{"formula": "Li2PdO2", "sg": "Immm, no. 71", "xc": "rSCAN", "unit-cell volume [Å³]": 102.3, "number of atoms in the cell": 10}
{"formula": "TaCo2Al", "sg": "P4/mmm, no. 123", "xc": "r2SCAN", "conventional cell volume [Å³]": 50.26, "number of formula units Z": 1, "volume per atom [Å³]": 12.57}
{"formula": "Sc3LaN", "sg": "Pm-3m, no. 221", "xc": "rSCAN", "volume of the conventional unit cell [Å³]": 101.2, "number of atoms in the cell": 5}
{"formula": "SiGe", "sg": "P3m1", "xc": "MACE-MPA-0 (machine-learned potential)", "unit cell volume [Å³]": 174.9, "number of formula units Z": 4}
{"formula": "half-Heusler MnAuSb", "xc": "r2SCAN", "remark": "not the ground state", "volume of the unit cell (Z = 4) [Å³]": 264.9, "volume per atom [Å³]": 22.08}
{"formula": "ScZr4", "sg": "I4/m, no. 87", "xc": "TM", "unit cell volume [Å³]": 230.1, "number of atoms in the cell": 10}
{"formula": "LaPdSi3", "sg": "I4mm, no. 107", "xc": "r2SCAN", "unit cell volume [Å³]": 183.9, "number of formula units Z": 2}
{"formula": "PtNi6Cu", "sg": "P4/mmm, no. 123", "xc": "MACE-MPA-0 (machine-learned potential)", "unit cell volume [Å³]": 93.62, "number of atoms in the cell": 8}
{"formula": "face-centered cubic platinum", "xc": "WC", "unit cell volume [Å³]": 60.61, "number of atoms in the cell": 4, "volume per atom [Å³]": 15.15}
{"formula": "Pb2HgSeS2", "sg": "C2/c, no. 15", "xc": "MACE-MPA-0 (machine-learned potential)", "unit cell volume (Z = 4) [Å³]": 671.4}
{"formula": "wurtzite BP", "sg": "P63mc", "xc": "r2SCAN", "volume of the conventional unit cell [Å³]": 46.55, "number of atoms in the cell": 4}
{"formula": "Li5NbO5", "sg": "C2/m, no. 12", "xc": "r2SCAN", "unit cell volume [Å³]": 212.5, "number of formula units Z": 2}
{"formula": "HfNi2As2", "sg": "P-3m1, no. 164", "xc": "r2SCAN+rVV10", "unit cell volume (Z = 1) [Å³]": 78.31}
{"formula": "LB4", "sg": "I41cd, no. 110", "xc": "r2SCAN+D3", "volume of the unit cell (104 atoms) [Å³]": 907.9}
{"formula": "La4CuGa", "sg": "P4/mmm, no. 123", "xc": "HSE03", "remark": "doubtful: it relaxed to a cell whose proportions differ from the given one's by over 8%", "unit-cell volume (Z = 1) [Å³]": 185.1}
{"formula": "RbAu2Pb2", "sg": "C2/m, no. 12", "xc": "r2SCAN", "volume of the conventional unit cell (10 atoms) [Å³]": 309.1, "volume per atom [Å³]": 30.91}
{"formula": "Ru7B3", "sg": "P63mc, no. 186", "xc": "PBE", "volume of the conventional unit cell (20 atoms) [Å³]": 230.6, "volume per atom [Å³]": 11.53}
{"formula": "Rb2LiCrO4", "sg": "Fddd, no. 70", "xc": "r2SCAN+U", "volume of the conventional unit cell (Z = 8) [Å³]": 1128, "volume per atom [Å³]": 17.63}
{"formula": "ThCdNAs", "sg": "R-3m", "xc": "PBEsol", "unit-cell volume (hexagonal axes) [Å³]": 485.8, "number of formula units Z": 6}
{"formula": "CuMoF4", "sg": "I41md", "xc": "r2SCAN+U", "volume of the conventional unit cell (Z = 4) [Å³]": 329.0}
{"formula": "CdSnMoO6", "sg": "P312, no. 149", "xc": "PBE", "unit-cell volume [Å³]": 119.8, "number of formula units Z": 1}
{"formula": "Ba2AsP5", "sg": "Cm, no. 8", "xc": "r2SCAN", "unit cell volume [Å³]": 403.8, "number of formula units Z": 2, "volume per atom [Å³]": 25.24}
{"formula": "Bi2AuPuO8", "sg": "P-1", "xc": "r2SCAN", "unit cell volume [Å³]": 177.7, "number of formula units Z": 1}
{"formula": "Cd3Zn3SeOTe4", "sg": "Cm, no. 8", "xc": "PBEsol", "unit cell volume (24 atoms) [Å³]": 638.0}